First-principles data

La2MgZnTe5 (space group Cmc21), Li on Zn's site by DD-RSH-CAM => (0/1-) CTL above the VBM 0.02 eV, (0/1-) CTL below the CBM 1.39 eV
ordered Hg0.5Zn0.5Te (space group P-4m2), Te-site F by r2SCAN+rVV10 with HSE06 band edges => (1+/1-) CTL above the VBM 0.48 eV, (1+/1-) CTL below the CBM 0.49 eV